DFT results

Formula	Symmetry	Case	Theory	Acceptor level position above Ev [eV]	Depth of the defect's deepest level from the nearer band edge [eV]	Defect emission peak energy [eV]	Defect capture barrier Eb (classical) [eV]
monoclinic AgMoO2(PO4)	P2_1/c, monoclinic	Si replacing P (SiP)	r2SCAN, against HSE06's band edges	1.09	1.09	1.18	0.32